First-principles data

tetragonal CaC2 (calcium carbide) (space group I4/mmm)
functional: r2SCAN
magnetic moment per atom: 0.00 μB per atom

trigonal Br6CeFe (space group P-31m)
functional: r2SCAN+U+rVV10
magnetic moment per atom: 0.00 μB per atom

MgHfTaN3 (space group P-6m2)
functional: r2SCAN
magnetic moment per atom: 0.00 μB per atom

MgNiCl4 (space group Imma)
functional: r2SCAN+U
magnetic moment per atom: 0.00 μB per atom

cubic ordered CaSe0.75S0.25 (space group Pm-3m)
functional: r2SCAN+rVV10
magnetic moment per atom: 0.00 μB per atom

hexagonal AlCrMg14 (space group P-6m2)
functional: r2SCAN
magnetic moment per atom: 0.00 μB per atom

orthorhombic IrO8Ru3 (space group Immm)
functional: r2SCAN
magnetic moment per atom: 0.04 μB per atom

AgGa2AsSe2 (space group I-4m2)
functional: r2SCAN+rVV10
magnetic moment per atom: 0.00 μB per atom

trigonal O8P2TlU (space group P-3m1)
functional: r2SCAN+U
magnetic moment per atom: 0.08 μB per atom

Cu2ZnO2 (space group P41212)
functional: HSEsol
magnetic moment per atom: 0.00 μB per atom

hexagonal Fe3GeZr2 (space group P63/mmc)
functional: r2SCAN
magnetic moment per atom: 0.76 μB per atom

trigonal CoFe2 (space group P-3m1), under biaxial strain of -3% in the (0001) plane
functional: PBEsol+SOC
magnetic moment per atom: 2.27 μB per atom

NbVPd10 (space group C2/m)
functional: BEEF-vdW
magnetic moment per atom: 0.13 μB per atom

triclinic CsHg2I8Ti (space group P-1)
functional: r2SCAN+U+rVV10
magnetic moment per atom: 0.00 μB per atom

triclinic AmCo2O8Sr3 (space group P1)
functional: r2SCAN+U
magnetic moment per atom: 0.64 μB per atom

hexagonal BaFe3Ge2 (space group P63/mmc)
functional: r2SCAN
magnetic moment per atom: 0.00 μB per atom

rhombohedral ZrNI (zirconium nitride iodide) (space group R-3m)
functional: r2SCAN+rVV10
magnetic moment per atom: 0.00 μB per atom

ScCoGa (space group C2/m)
functional: r2SCAN
magnetic moment per atom: 0.00 μB per atom

K9Ti9SbTe17 (space group P3m1)
functional: r2SCAN
remark: the magnetic order is undecided
magnetic moment per atom: 0.22 μB per atom

U2BiN2 (space group I4/mmm), (101) surface, 11.0 Å film
functional: PBEsol
magnetic moment per atom: 0.63 μB per atom

tetragonal Br2Cs2HfI4 (space group P42/mnm)
functional: r2SCAN+rVV10
magnetic moment per atom: 0.00 μB per atom

tetragonal CuGa3Ti12 (space group P4/mmm)
functional: r2SCAN
magnetic moment per atom: 0.00 μB per atom

monoclinic AlO5ScTi (space group P21/c)
functional: r2SCAN
magnetic moment per atom: 0.00 μB per atom

tetragonal Al2Fe2PdRhTi2 (space group P-4m2)
functional: rVV10
magnetic moment per atom: 0.03 μB per atom